DFT results

rubidium potassium thallium bromide (RbK₂Tl₃Br₆) (C2/m, #12) was studied in r2SCAN+rVV10, where its calculated lowest direct bandgap including spin-orbit interaction equals 3.37 eV.
Within DFT-r2SCAN, actinium tungsten nitride (Ac₂WN₄) (C2/m, #12) is found to have a calculated lowest direct bandgap including spin-orbit interaction of 2.28 eV.
K3SbTe4 (I-43m) was studied in r2SCAN+rVV10, where its calculated lowest direct bandgap including spin-orbit interaction equals 0.51 eV.
Rb2TeO4 (C2/m) was studied in DFT-r2SCAN, where its calculated lowest direct bandgap including spin-orbit interaction equals 3.53 eV.
NaTlZrCl6 (P-31c) was studied in r2SCAN+rVV10, where its calculated lowest direct bandgap including spin-orbit interaction equals 3.18 eV.
sodium lithium platinum oxide (Na₂Li₂PtO₄) (C2/m, #12) was studied in DFT-r2SCAN, where its calculated lowest direct bandgap including spin-orbit interaction equals 1.90 eV.
thallium calcium actinium chloride (TlCaAcCl₆) (P3̄1c, #163) was studied in r2SCAN+rVV10, where its calculated lowest direct bandgap including spin-orbit interaction equals 4.49 eV.
silver thorium bromide (Ag₂ThBr₆) (Pnnm, #58) was studied in r2SCAN+rVV10, where its calculated lowest direct bandgap including spin-orbit interaction equals 2.99 eV.
magnesium platinum oxide (Mg₂Pt₃O₈) (R3̄m, #166) was studied in DFT-r2SCAN, where its calculated lowest direct bandgap including spin-orbit interaction equals 2.22 eV.
Within r2SCAN+rVV10, gallium thorium chloride (Ga₂ThCl₆) (P2₁/c, #14) is found to have a calculated lowest direct bandgap including spin-orbit interaction of 3.95 eV.
Cs1 Ge1 Rb1 Se1 Te2 (C2/m, #12) was studied in r2SCAN+rVV10, where its calculated lowest direct bandgap including spin-orbit interaction equals 1.25 eV.
Within r2SCAN+rVV10, lithium thallium titanium selenide (Li₃TlTiSe₄) (P4̄3m, #215) is found to have a calculated lowest direct bandgap including spin-orbit interaction of 2.54 eV.